{"formula": "tetragonal titanium aluminum nitride (TiAlN2)", "sg": "I4_1/amd", "xc": "PBEsol", "unit cell volume (Z = 4) [Å³]": 142.1}